tetragonal I4K2Se (space group I4/mmm, #139) | LAK | volume of the conventional unit cell: 606.3 Å³ | number of formula units Z: 2
filled skutterudite LaRu4Sb12 | MS2 | unit cell volume (34 atoms): 803.1 Å³
trigonal S5TeZr3 (space group P31m, #157) | rVV10 | cell volume: 225.7 Å³ | number of atoms in the cell: 9
hexagonal CP2Ta4 (space group P-62m, #189) | r2SCAN | volume of the conventional unit cell: 300.5 Å³ | number of formula units Z: 3